DFT results

At the PET-OMat-S+D3(BJ) (machine-learned potential) level, AgAuGa2S4 in P2221 shows a unit-cell volume of 337.9 Å³, a number of formula units Z of 2 and a volume per atom of 21.12 Å³.
At the GGA-PBEsol level, AgCuS in Cmcm shows a unit cell volume of 213.0 Å³ and a number of atoms in the cell of 12.